First-principles data

- HfTiMoPd in F-43m: MS1 volume of the conventional unit cell 263.9 Å³, number of atoms in the cell 16
- AlB5P6 in Amm2: r2SCAN+rVV10 volume of the conventional unit cell 419.2 Å³, number of formula units Z 2, volume per atom 17.47 Å³